{"compound": "F-43m AlP(110) on I-42d CuGaSe2(110), fit 2", "method": "r2SCAN+rVV10", "remark": "this method missed its lab check", "valence band step from CuGaSe2 to AlP [eV]": -0.96, "conduction band step from CuGaSe2 to AlP [eV]": 0.35}
{"compound": "film of I-42d CuBS2 (110) on Pnnm RuAs2 (010)", "method": "r2SCAN+rVV10 with HSE06 band edges", "valence band step from RuAs2 to CuBS2 [eV]": -0.58, "conduction band step from RuAs2 to CuBS2 [eV]": 1.16}
{"compound": "film of F-43m BeSe (110) on Fm-3m PbSe (100), lattice match 3", "method": "r2SCAN+rVV10 with HSE06 band edges", "valence band step from PbSe to BeSe [eV]": -2.00, "conduction band step from PbSe to BeSe [eV]": 1.03}
{"compound": "film of Fm-3m RbBr (100) on P-421m BaS3 (001)", "method": "r2SCAN+rVV10 with HSE06 band edges", "valence band step from BaS3 to RbBr [eV]": -0.197, "conduction band step from BaS3 to RbBr [eV]": 2.71}
{"compound": "film of I-42m Ag2ZnSnS4 (001) on P-4m2 AlInP2 (001) [zincblende (100)]", "method": "r2SCAN+rVV10 with HSE06 band edges", "valence band step from AlInP2 to Ag2ZnSnS4 [eV]": -0.91, "conduction band step from AlInP2 to Ag2ZnSnS4 [eV]": -1.77}
{"compound": "film of Fm-3m LiF (100) on P4/nmm LaOBr (001)", "method": "r2SCAN+rVV10 with HSE06 band edges", "valence band step from LaOBr to LiF [eV]": -1.49, "conduction band step from LaOBr to LiF [eV]": 5.34}
{"compound": "film of F-43m InAs (110) on Fm-3m CaSe (100)", "method": "r2SCAN+rVV10 with HSE06 band edges", "valence band step from CaSe to InAs [eV]": 1.14, "conduction band step from CaSe to InAs [eV]": -1.42}
{"compound": "film of Fm-3m K2O (111) on P-421m BaTe3 (100)", "method": "r2SCAN+rVV10 with HSE06 band edges", "valence band step from BaTe3 to K2O [eV]": 0.58, "conduction band step from BaTe3 to K2O [eV]": 2.42}
{"compound": "film of P43212 Cu2S (100) on F-43m CdTe (110)", "method": "r2SCAN+rVV10 with HSE06 band edges", "valence band step from CdTe to Cu2S [eV]": -0.0270, "conduction band step from CdTe to Cu2S [eV]": -0.00133}
{"compound": "film of R-3m TlBiS2 (10-14) on Fd-3m Ge (110), lattice match 2", "method": "r2SCAN+rVV10 with HSE06 band edges", "valence band step from Ge to TlBiS2 [eV]": -0.0439, "conduction band step from Ge to TlBiS2 [eV]": -0.318}
{"compound": "film of Pbca HfO2 (010) on 4H SiC (11-20)", "method": "r2SCAN+rVV10 with HSE06 band edges", "valence band step from SiC to HfO2 [eV]": -2.90, "conduction band step from SiC to HfO2 [eV]": -0.04}
{"compound": "film of I4/mmm Ba2ZrS4 (110) on I-42d CuInS2 (101)", "method": "r2SCAN+rVV10 with HSE06 band edges", "valence band step from CuInS2 to Ba2ZrS4 [eV]": -0.630, "conduction band step from CuInS2 to Ba2ZrS4 [eV]": -0.457}
{"compound": "film of Pnma Ca2Ge (001) on I4/mmm Ba2ZrS4 (001)", "method": "r2SCAN+rVV10 with HSE06 band edges", "valence band step from Ba2ZrS4 to Ca2Ge [eV]": 1.97, "conduction band step from Ba2ZrS4 to Ca2Ge [eV]": 1.31}
{"compound": "film of I-42d CuGaS2 (110) on F-43m SiC (110)", "method": "r2SCAN+rVV10 with HSE06 band edges", "valence band step from SiC to CuGaS2 [eV]": 0.49, "conduction band step from SiC to CuGaS2 [eV]": 0.45}
{"compound": "film of R-3c Al6Ge5 (11-20) on Fd-3m Si (111)", "method": "r2SCAN+rVV10 with HSE06 band edges", "valence band step from Si to Al6Ge5 [eV]": 0.290}
{"compound": "P-3m1 Ag2BaS2(0001) on Pm-3m SrTiO3(110)", "method": "r2SCAN+rVV10 with HSE06 band edges", "valence band step from SrTiO3 to Ag2BaS2 [eV]": 1.71, "conduction band step from SrTiO3 to Ag2BaS2 [eV]": 0.36}
{"compound": "film of Fm-3m HfO2 (111) on C2/c BeP2 (11-1)", "method": "r2SCAN+rVV10 with HSE06 band edges", "valence band step from BeP2 to HfO2 [eV]": -3.21, "conduction band step from BeP2 to HfO2 [eV]": 0.68}
{"compound": "film of R-3m BaTiF6 (11-20) on P-3m1 CaMg2As2 (0001)", "method": "r2SCAN+rVV10 with HSE06 band edges", "valence band step from CaMg2As2 to BaTiF6 [eV]": -6.33, "conduction band step from CaMg2As2 to BaTiF6 [eV]": -1.54}
{"compound": "film of R-3m RbHoSe2 (10-14) on P-4m2 InGaAs2 (100) [zincblende (110)]", "method": "r2SCAN+rVV10 with HSE06 band edges", "remark": "4f levels left out", "valence band step from InGaAs2 to RbHoSe2 [eV]": -0.707, "conduction band step from InGaAs2 to RbHoSe2 [eV]": 1.30}
{"compound": "film of I4/mmm BaO2 (001) on Pm-3m PbTiO3 (100)", "method": "r2SCAN+rVV10 with HSE06 band edges", "valence band step from PbTiO3 to BaO2 [eV]": 0.14, "conduction band step from PbTiO3 to BaO2 [eV]": 1.29}
{"compound": "film of F-43m InP (111)B on P-3m1 La2O2S (0001)", "method": "r2SCAN+rVV10 with HSE06 band edges", "valence band step from La2O2S to InP [eV]": 1.23, "conduction band step from La2O2S to InP [eV]": -1.47}
{"compound": "film of R-3m NiCl2 (0001) on R-3m RbErO2 (0001)", "method": "r2SCAN+rVV10 with HSE06 band edges", "remark": "4f levels left out", "valence band step from RbErO2 to NiCl2 [eV]": -2.31, "conduction band step from RbErO2 to NiCl2 [eV]": -3.16}
{"compound": "film of P63/mmc MoSe2 (0001) on I-42m Ag2ZnSnS4 (001)", "method": "r2SCAN+rVV10 with HSE06 band edges", "valence band step from Ag2ZnSnS4 to MoSe2 [eV]": -0.10, "conduction band step from Ag2ZnSnS4 to MoSe2 [eV]": -0.02}
{"compound": "film of Fm-3m AgBr (110) on Pmc21 AlInN2 (100) [wurtzite (11-20)]", "method": "r2SCAN+rVV10 with HSE06 band edges", "valence band step from AlInN2 to AgBr [eV]": 0.18, "conduction band step from AlInN2 to AgBr [eV]": -0.39}